Calculated properties

Crystal & Symmetry & Case & Method & Remark & Result \\
\hline
Cd2 Hg1 Se6 Zn3 & P3m1 & - & EV93 & - & directional harmonic mean hole mass ⟨1/m$_h$*⟩⁻¹ 0.350 m₀ \\
C$_{26}$H$_8$Br$_2$F$_{14}$N$_2$O$_4$ & P$\bar{1}$ & - & r²SCAN+D4 & doubtful & directional harmonic mean hole mass ⟨1/m$_h$*⟩⁻¹ 4.449 m₀ \\
Fr2NiH4 & I4/mmm & at 4.5 GPa & r²SCAN+rVV10 & doubtful & directional harmonic mean hole mass ⟨1/m$_h$*⟩⁻¹ 6.115 m₀ \\
β-Si$_3$N$_4$ & P6$_3$/m & -0.8% [0001] uniaxial strain & GFN1-xTB (tight binding) & - & directional harmonic mean hole mass ⟨1/m$_h$*⟩⁻¹ 1.715 m₀; E$_{strain}$ 0.746 meV per atom; uniaxial stress (tension positive) -2.640 GPa \\
α-cristobalite GeO$_2$ & - & - & WC & - & directional harmonic mean hole mass ⟨1/m$_h$*⟩⁻¹ 2.743 m₀ \\
CaSe3 & Pc & - & DFT-r2SCAN & - & directional harmonic mean hole mass ⟨1/m$_h$*⟩⁻¹ 0.335 m₀; G$_{VRH}$ 16.88 GPa; VRH Young's modulus 43.82 GPa; Poisson's ratio ν$_H$ in the Hill approximation 0.298; longitudinal wave velocity of the polycrystalline aggregate 3.656 km s⁻¹ \\
Ga1 Na1 Se2 & P$\bar{3}$m1 & - & LDA (VWN) & - & directional harmonic mean hole mass ⟨1/m$_h$*⟩⁻¹ 0.437 m₀ \\
Ag1 Br1 Ca1 Te1 & R$\bar{3}$m & lattice parameters set to CaAgTeI values & rMS-RPBEl & - & directional harmonic mean hole mass ⟨1/m$_h$*⟩⁻¹ 0.581 m₀ \\